Computed values

Compound & Space group & Method & Result \\
\hline
monoclinic Sc4O3S3 & P2/m & DFT (PBEsol) & conventional cell volume (10 atoms) 153.6 Å³ \\
hexagonal AgLaO2 & P63/mmc & PBE+D3 & conventional cell volume 157.3 Å³; number of formula units Z 2 \\
monoclinic Sr2CaMgCu4As4 & C2/m & DFT (r2SCAN) & conventional cell volume (Z = 2) 485.2 Å³ \\
cubic Pd7Ni & Fm-3m & hybrid DFT (HSE06) & conventional cell volume (32 atoms) 466.8 Å³ \\
monoclinic PbHgTe2 & C2/m & MACE-MPA-0 (machine-learned potential) & conventional cell volume 518.5 Å³; number of formula units Z 4 \\
orthorhombic In3AlP2As2 & Amm2 & PET-MAD-S 1.6 (machine-learned potential) & conventional cell volume 410.0 Å³; number of formula units Z 2; volume per atom 25.63 Å³ \\
monoclinic NaTlBr3 & C2/c & r2SCAN+rVV10 & conventional cell volume 1262 Å³; number of atoms in the cell 40 \\
monoclinic Cu4LiAl & C2/m & DFT (PBEsol) & conventional cell volume 143.0 Å³; number of atoms in the cell 12 \\